[r2SCAN+SOC] hexagonal La(OH)3, mobile electrons: Seebeck coefficient at 300 K (doping 1e+18 per cm³) = -433 μV/K, Seebeck coefficient at 300 K (doping 1e+19 per cm³) = -240 μV/K, Seebeck coefficient at 300 K (doping 1e+20 per cm³) = -85 μV/K, Seebeck coefficient at 300 K (doping 1e+21 per cm³) = -20 μV/K
[r2SCAN+SOC] NaBN2H6 [P21/c], valence-band holes (remark: The holes are so heavy that they may hop rather than move in bands, which the calculation assumes): Seebeck coefficient at 300 K (doping 1e+18 per cm³) = 782 μV/K, Seebeck coefficient at 300 K (doping 1e+19 per cm³) = 584 μV/K, Seebeck coefficient at 300 K (doping 1e+20 per cm³) = 385 μV/K, Seebeck coefficient at 300 K (doping 1e+21 per cm³) = 186 μV/K
[r2SCAN+SOC] YbZnPb [P63mc], valence-band holes (remark: The undoped crystal's own electrons and holes change the coefficient by 10 μV/K or more up to 10²¹ per cm³ at 300 K, up to 10²¹ at 600 K and up to 10²¹ at 900 K, and the second set's often at heavier doping and lower temperature too. Those values, of which some even have their sign reversed, hang on the overlap, and on giving electrons and holes the same relaxation time. r2SCAN can close a real gap): Seebeck coefficient at 300 K (doping 1e+18 per cm³) = -57 μV/K, Seebeck coefficient at 300 K (doping 1e+19 per cm³) = -57 μV/K, Seebeck coefficient at 300 K (doping 1e+20 per cm³) = -58 μV/K, Seebeck coefficient at 300 K (doping 1e+21 per cm³) = -68 μV/K
[HSE06+SOC] Rb2CdO2 [Pbcn], valence-band holes (remark: The holes are so heavy that they may hop rather than move in bands, which the calculation assumes): Seebeck coefficient at 300 K (doping 1e+18 per cm³) = 762 μV/K, Seebeck coefficient at 300 K (doping 1e+19 per cm³) = 564 μV/K, Seebeck coefficient at 300 K (doping 1e+20 per cm³) = 366 μV/K, Seebeck coefficient at 300 K (doping 1e+21 per cm³) = 175 μV/K
[r2SCAN+SOC] SrVO2(PO4) [P21/c], mobile electrons (remark: The electrons are so heavy that they may hop rather than move in bands, which the calculation assumes): Seebeck coefficient at 300 K (doping 1e+18 per cm³) = -726 μV/K, Seebeck coefficient at 300 K (doping 1e+19 per cm³) = -527 μV/K, Seebeck coefficient at 300 K (doping 1e+20 per cm³) = -329 μV/K, Seebeck coefficient at 300 K (doping 1e+21 per cm³) = -136 μV/K
[HSE06+SOC] NaReO4 [I41/a], electrons: Seebeck coefficient at 300 K (doping 1e+18 per cm³) = -642 μV/K, Seebeck coefficient at 300 K (doping 1e+19 per cm³) = -444 μV/K, Seebeck coefficient at 300 K (doping 1e+20 per cm³) = -249 μV/K, Seebeck coefficient at 300 K (doping 1e+21 per cm³) = -81 μV/K
[r2SCAN+SOC] ilmenite-type MgGeO3 [R-3], holes: Seebeck coefficient at 300 K (doping 1e+18 per cm³) = 776 μV/K, Seebeck coefficient at 300 K (doping 1e+19 per cm³) = 578 μV/K, Seebeck coefficient at 300 K (doping 1e+20 per cm³) = 380 μV/K, Seebeck coefficient at 300 K (doping 1e+21 per cm³) = 193 μV/K
[r2SCAN+SOC] Pd3S [Cmcm], mobile electrons (remark: The undoped crystal's own electrons and holes change the coefficient by 10 μV/K or more up to 10²¹ per cm³ at 300 K, up to 10²¹ at 600 K and up to 10²¹ at 900 K, and the second set's often at heavier doping and lower temperature too. Those values, of which some even have their sign reversed, hang on the overlap, and on giving electrons and holes the same relaxation time. r2SCAN can close a real gap. HSE06 gives these bands no gap): Seebeck coefficient at 300 K (doping 1e+18 per cm³) = 1 μV/K, Seebeck coefficient at 300 K (doping 1e+19 per cm³) = 0 μV/K, Seebeck coefficient at 300 K (doping 1e+20 per cm³) = -1 μV/K, Seebeck coefficient at 300 K (doping 1e+21 per cm³) = -16 μV/K
[r2SCAN+SOC] 2H-MoSeS [P63mc], mobile electrons (remark: The undoped crystal's own electrons and holes change the coefficient by 10 μV/K or more up to 10¹⁸ per cm³ at 900 K, and the second set's often at heavier doping and lower temperature too. Those values hang on the gap, and on giving electrons and holes the same relaxation time. r2SCAN usually makes a gap too narrow. HSE06 gives these bands a gap of 1.35 eV): Seebeck coefficient at 300 K (doping 1e+18 per cm³) = -595 μV/K, Seebeck coefficient at 300 K (doping 1e+19 per cm³) = -398 μV/K, Seebeck coefficient at 300 K (doping 1e+20 per cm³) = -213 μV/K, Seebeck coefficient at 300 K (doping 1e+21 per cm³) = -88 μV/K
[HSE06+SOC] Cs2PdI2Br4 [I4/mmm], mobile electrons: Seebeck coefficient at 300 K (doping 1e+18 per cm³) = -442 μV/K, Seebeck coefficient at 300 K (doping 1e+19 per cm³) = -250 μV/K, Seebeck coefficient at 300 K (doping 1e+20 per cm³) = -102 μV/K, Seebeck coefficient at 300 K (doping 1e+21 per cm³) = -27 μV/K
[HSE06+SOC] α-PtO2 [P-3m1], holes: Seebeck coefficient at 300 K (doping 1e+18 per cm³) = 753 μV/K, Seebeck coefficient at 300 K (doping 1e+19 per cm³) = 554 μV/K, Seebeck coefficient at 300 K (doping 1e+20 per cm³) = 356 μV/K, Seebeck coefficient at 300 K (doping 1e+21 per cm³) = 159 μV/K
[HSE06+SOC] IrSbSe4 [C2/m], mobile electrons: Seebeck coefficient at 300 K (doping 1e+18 per cm³) = -610 μV/K, Seebeck coefficient at 300 K (doping 1e+19 per cm³) = -416 μV/K, Seebeck coefficient at 300 K (doping 1e+20 per cm³) = -243 μV/K, Seebeck coefficient at 300 K (doping 1e+21 per cm³) = -93 μV/K
[r2SCAN+SOC] Cd2SnSiP4 [I-4], mobile electrons: Seebeck coefficient at 300 K (doping 1e+18 per cm³) = -277 μV/K, Seebeck coefficient at 300 K (doping 1e+19 per cm³) = -144 μV/K, Seebeck coefficient at 300 K (doping 1e+20 per cm³) = -79 μV/K, Seebeck coefficient at 300 K (doping 1e+21 per cm³) = -41 μV/K
[HSE06+SOC] Sb4SiTe7 [P-3m1], mobile electrons: Seebeck coefficient at 300 K (doping 1e+18 per cm³) = -216 μV/K, Seebeck coefficient at 300 K (doping 1e+19 per cm³) = -128 μV/K, Seebeck coefficient at 300 K (doping 1e+20 per cm³) = -57 μV/K
[r2SCAN+SOC] Cd5Te4Se [P3m1], valence-band holes (remark: The undoped crystal's own electrons and holes change the coefficient by 10 μV/K or more up to 10¹⁹ per cm³ at 900 K, and the second set's often at heavier doping and lower temperature too. Those values hang on the gap, and on giving electrons and holes the same relaxation time. r2SCAN usually makes a gap too narrow. HSE06 gives these bands a gap of 0.89 eV): Seebeck coefficient at 300 K (doping 1e+18 per cm³) = 327 μV/K, Seebeck coefficient at 300 K (doping 1e+19 per cm³) = 146 μV/K, Seebeck coefficient at 300 K (doping 1e+20 per cm³) = 73 μV/K, Seebeck coefficient at 300 K (doping 1e+21 per cm³) = 30 μV/K
[HSE06+SOC] Cs3Bi2Br9 [P-3m1], mobile electrons: Seebeck coefficient at 300 K (doping 1e+18 per cm³) = -453 μV/K, Seebeck coefficient at 300 K (doping 1e+19 per cm³) = -260 μV/K, Seebeck coefficient at 300 K (doping 1e+20 per cm³) = -106 μV/K, Seebeck coefficient at 300 K (doping 1e+21 per cm³) = -21 μV/K